* orthorhombic Ac2TiSeS4 [Pmc21, No. 26]: r2SCAN+rVV10 unit-cell volume 381.0 Å³, number of atoms in the cell 16
* trigonal Cu3Ga2Sb3 [P3, No. 143]: r2SCAN+rVV10 conventional cell volume (Z = 10) 1748 Å³, volume per atom 21.85 Å³
* rhombohedral Ta4SeS7 [R3m, No. 160]: r2SCAN+D3(BJ) unit cell volume (hexagonal axes) 725.4 Å³, number of formula units Z 3
* hexagonal V4SiC2As [P-6m2, No. 187]: DFT (r2SCAN) unit-cell volume 92.08 Å³, number of atoms in the cell 8
* trigonal CsSnSb [P3m1, No. 156]: r2SCAN+rVV10 conventional cell volume (3 atoms) 122.5 Å³
* B2 TiRu [Pm-3m]: DFT (PBEsol) cell volume 28.25 Å³, number of formula units Z 1, volume per atom 14.13 Å³
* alpha-SnS [Pnma]: DFT (r2SCAN) cell volume V (Z = 4) 204.1 Å³
* orthorhombic MnP2O6 [Ibam, No. 72]: r2SCAN+rVV10 volume of the conventional unit cell 510.8 Å³, number of atoms in the cell 36
* cubic Mn [Im-3m, No. 229]: DFT (PBEsol) unit cell volume (2 atoms) 20.76 Å³, volume per atom 10.38 Å³
* Hg4Mg2SeTe5 [Cm]: HISS unit cell volume 793.9 Å³, number of atoms in the cell 24
* rhombohedral Ti2AlO [R-3m, No. 166]: DFT (r2SCAN) unit cell volume (hexagonal axes, Z = 3) 155.0 Å³, volume per atom 12.92 Å³
* Mg6Al2ScGaO12 [Pm]: DFT (PBEsol) unit cell volume 245.9 Å³, number of atoms in the cell 22, volume per atom 11.18 Å³